(0001)-oriented trigonal La4N2F surface (#164) by RPBE (remark: relaxed again to a volume 9% larger than its try's) → adsorption energy of N by RPBE -1.29 eV
orthorhombic Al4BeAs4Te (#44) by RPBE → adsorption energy of N by RPBE 0.82 eV